Calculated properties

r²SCAN run on RhZn2 (space group Pnma) finished: volume of the unit cell = 162.1 Å³, number of formula units Z = 4, volume per atom = 13.51 Å³
r²SCAN run on Ta2GeC (space group R3m) finished: volume of the unit cell (hexagonal axes, Z = 3) = 169.1 Å³
PBEsol+D3(BJ)-ATM+SOC run on ordered In0.5Al0.5Sb (space group P-4m2) finished: unit cell volume (8 atoms) = 246.5 Å³, volume per atom = 30.81 Å³
r2SCAN+U run on Rb3NiCl5 (space group P6_3/mcm) finished: unit cell volume (18 atoms) = 499.1 Å³